1. Mg-Pt compound Mg3Pt5 (space group No. 65): DFT (r2SCAN) shear modulus 74 GPa, Young's modulus E 193 GPa
2. amorphous (SiO2)0.758(Al2O3)0.242: r²SCAN+rVV10 (remark: a learned potential made the glass; this method failed its lab check; its conductivities tend to be low) κ at room temperature in the Allen-Feldman model 0.918 W/mK, thermal diffusivity at room temperature 0.508 mm²/s
3. Hf3S2Se3Te (space group No. 156), -0.8% biaxial strain in the (0001) plane: rVV10 atomic volume 25.3 Å^3/atom
4. terbium antimonide (Tb4Sb3) (space group No. 220), dilute solid solution of manganese: r²SCAN+rVV10 (remark: it replaces Sb; 4f moments left out) solution energy E_sol at solute saturation 0.80 eV, volume change of the host lattice 0.9 Å³ per solute atom, impurity moment μ_imp 4.0 μB